Computed values

When orthorhombic Sn$_4$NiLu [Cmmm] is calculated with DFT (r2SCAN), the lightness in the CIE L*a*b* color space is 82, the a* is 1, the b* (CIELAB color) is 3 and the C* is 3.
When TaNb14Rh [Cmmm] is calculated with DFT (r2SCAN), the lightness in the CIE L*a*b* color space is 82, the a* is 1, the b* (CIELAB color) is 4 and the C* is 4.
We ran DFT (r2SCAN) on CaAg4Ga [F-43m] and found that its lightness in the CIE L*a*b* color space is 89, its a* is -5, its b* (CIELAB color) is 7 and its C* is 8.
We ran DFT (r2SCAN) on tetragonal W$_4$Nb$_4$Ta [I4/mmm] and found that its lightness in the CIE L*a*b* color space is 80, its a* is 1, its b* (CIELAB color) is 2 and its C* is 2.
When tetragonal ZnRh$_3$Fe$_2$ [P4/mmm] is calculated with DFT (r2SCAN), the lightness in the CIE L*a*b* color space is 82, the a* is -1, the b* (CIELAB color) is 1 and the C* is 1.
We ran r2SCAN+rVV10 on rhombohedral RhNi$_2$Ba$_2$ [R-3m] and found that its lightness in the CIE L*a*b* color space is 75, its a* is 1, its b* (CIELAB color) is 0.00 and its C* is 1.
When tetragonal Bi$_5$GaBa$_2$ [I4mm] is calculated with r2SCAN+rVV10, the lightness in the CIE L*a*b* color space is 81, the a* is 0.00, the b* (CIELAB color) is 0.00 and the C* is 0.00.
When W3NiB3 [Cmcm] is calculated with DFT (r2SCAN), the lightness in the CIE L*a*b* color space is 79, the a* is 0.00, the b* (CIELAB color) is 2 and the C* is 2.
We ran DFT (r2SCAN) on hexagonal Ni$_3$Co [P6$_3$/mmc] and found that its lightness in the CIE L*a*b* color space is 88, its a* is -2, its b* (CIELAB color) is 3 and its C* is 3.
We ran DFT (r2SCAN) on La2PdCu3Al4 [P-4m2] and found that its lightness in the CIE L*a*b* color space is 77, its a* is 3, its b* (CIELAB color) is 0.00 and its C* is 3.
When La2Ru2Al [Cmce] is calculated with DFT (r2SCAN), the lightness in the CIE L*a*b* color space is 79, the a* is 0.00, the b* (CIELAB color) is 1 and the C* is 1.